When GaAl3S3Se3 in #146 is calculated with SevenNet-l3i5 (machine-learned potential), the formation energy from the elements is -0.76 eV per atom.
We ran r2SCAN+rVV10 on PdBa2Sb2 in #12 and found that its perceptual lightness L* is 68, its CIELAB a* (+ red, − green) is 0.00, its b* is 1 and its C* value in CIELAB color space is 1.